First-principles data

Task: estimate the r²SCAN result for TaW2N3 in P4/mmm, #123.
Answer: unit cell volume (6 atoms) 71.00 Å³

Task: estimate the r²SCAN result for FePt12In3 in P4/mmm.
Answer: unit cell volume 252.8 Å³, number of atoms in the cell 16 and volume per atom 15.80 Å³

Q: What does r²SCAN give for BaRa3F8 in Pm-3m, #221?
A: The unit cell volume is 255.1 Å³ and the number of atoms in the cell is 12.

Q: What does r²SCAN give for Cd4SeS3 in P-43m, #215?
A: The unit cell volume is 210.3 Å³, the number of formula units Z is 1 and the volume per atom is 26.28 Å³.